Within DFT (r2SCAN), Pa2Pt2Sn (Cmmm) is found to have a total spin moment of 0.00 μB/formula unit.
Within DFT-PBE, CsLi4Pt8 (P-6m2) is found to have a total spin moment of 0.00 μB/formula unit.